Calculated properties

| crystal | space group | functional | remark | result |
|---|---|---|---|---|
| YMg$_3$Hf$_{12}$C$_4$N$_{12}$ | No. 229 | DFT (r2SCAN) | - | unit cell volume 752.6 Å³; number of atoms in the cell 64; volume per atom 11.76 Å³ |
| Co$_3$Sn$_2$S$_2$ | No. 166 | HSEsol | - | unit cell volume (hexagonal axes) 326.8 Å³; number of atoms in the cell 21 |
| half-Heusler MgAuSn | F-43m | SCAN | - | unit cell volume 260.1 Å³; number of atoms in the cell 12; volume per atom 21.68 Å³ |
| NaSbTe$_2$ | No. 160 | DFT (r2SCAN) | - | unit cell volume (hexagonal axes) 387.7 Å³; number of formula units Z 3; volume per atom 32.31 Å³ |
| MgB2 | Cmmm | DFT (PBE) | - | unit cell volume (Z = 2) 57.63 Å³ |
| GaAl$_2$P$_2$As | No. 156 | DFT (r2SCAN) | - | unit cell volume 127.1 Å³; number of formula units Z 1 |
| CsK$_4$Pd$_3$F$_{12}$ | No. 204 | DFT (r2SCAN) | - | unit cell volume 742.4 Å³; number of atoms in the cell 40; volume per atom 18.56 Å³ |
| MnGeTe2 | R-3m | DFT (r2SCAN) | - | unit cell volume (hexagonal axes, Z = 3) 310.8 Å³; volume per atom 25.90 Å³ |
| YZr3 | P4/mmm | AM05 | - | unit cell volume (4 atoms) 96.96 Å³ |
| Ag4Al3 | I4mm | DFT (PBEsol) | - | unit cell volume 228.7 Å³; number of atoms in the cell 14 |
| Sr$_6$PtAu$_3$ | No. 14 | DFT (r2SCAN) | - | unit cell volume (20 atoms) 698.2 Å³ |
| CdAl | No. 166 | PW91 | - | unit cell volume (hexagonal axes, 6 atoms) 120.5 Å³ |
| Mn6Fe2NbN9 | C2/m | DFT (r2SCAN) | - | unit cell volume 338.0 Å³; number of atoms in the cell 36 |
| BaPbOsO6 | C2 | DFT (PBEsol) | - | unit cell volume (Z = 2) 300.7 Å³ |
| scandium(III) sulfide | No. 15 | optB88-vdW | - | unit cell volume (Z = 4) 417.3 Å³ |
| Cu4ZnO3 | R-3m | DFT (r2SCAN) | - | unit cell volume (hexagonal axes) 2444 Å³; number of formula units Z 24 |
| zirconium tetrachloride | No. 13 | r²SCAN+D3(BJ) | - | unit cell volume (Z = 2) 272.7 Å³ |
| MoReS$_2$Te$_2$ | No. 187 | PBE+D3(BJ) | - | unit cell volume (6 atoms) 118.1 Å³; volume per atom 19.68 Å³ |
| Ag$_2$CaSiS$_4$ | No. 31 | PET-OMAD-S (machine-learned potential) | - | unit cell volume 357.0 Å³; number of atoms in the cell 16; volume per atom 22.32 Å³ |
| In₃TeSeS | P3m1 | SevenNet-l3i5 (machine-learned potential) | doubtful: it relaxed to a cell whose proportions differ from the given one's by over 8% | unit cell volume (Z = 1) 164.5 Å³; volume per atom 27.42 Å³ |
| C2H6Cl5SeTa | Cmc21 | PET-OMat-S+D3(BJ) (machine-learned potential) | - | unit cell volume 1035 Å³; number of formula units Z 4 |
| lithium gallate | No. 65 | PBEsol+D3(BJ) | - | unit cell volume 182.1 Å³; number of formula units Z 4 |
| half-Heusler TiPtSn | - | r²SCAN+rVV10 | - | unit cell volume 235.1 Å³; number of atoms in the cell 12 |
| NiUS$_3$ | No. 62 | DFT (r2SCAN) | - | unit cell volume (20 atoms) 372.8 Å³; volume per atom 18.64 Å³ |
| Ti$_2$Pt$_3$Ag | No. 51 | DFT (r2SCAN) | - | unit cell volume 189.0 Å³; number of atoms in the cell 12 |
| LiCoTe$_2$ | No. 164 | DFT (PBE) | - | unit cell volume 81.84 Å³; number of formula units Z 1; volume per atom 20.46 Å³ |
| titanium monosilicide | No. 65 | DFT (PBEsol) | - | unit cell volume (Z = 2) 56.49 Å³ |
| CdY$_2$O$_4$ | No. 63 | MACE-MPA-0 (machine-learned potential) | - | unit cell volume 404.6 Å³; number of formula units Z 4; volume per atom 14.45 Å³ |
| germanium phosphide | No. 12 | DFT (LDA) | - | unit cell volume (8 atoms) 163.6 Å³; volume per atom 20.45 Å³ |
| calcium magnesium silicide | No. 62 | rVV10 | - | unit cell volume (Z = 4) 273.6 Å³ |
| La$_3$As$_2$S | No. 71 | r²SCAN+SOC | - | unit cell volume (12 atoms) 340.4 Å³; volume per atom 28.37 Å³ |
| SnSiN$_2$ | No. 46 | DFT (r2SCAN) | - | unit cell volume 202.2 Å³; number of atoms in the cell 16 |